| compound | symmetry | system | method | result |
|---|---|---|---|---|
| YBS<sub>3</sub>O<sub>12</sub> | C2/c | Zr<sub>Y</sub> center | r2SCAN with HSE06 band edges | number of unpaired electrons (q = +1) 0.00; number of unpaired electrons (q = 0) 1 |
| BaCo<sub>2</sub>Sn<sub>8</sub> | Cccm | - | r²SCAN | C<sub>44</sub> 21.8 GPa; C<sub>55</sub> 32.3 GPa; C<sub>66</sub> 26.4 GPa |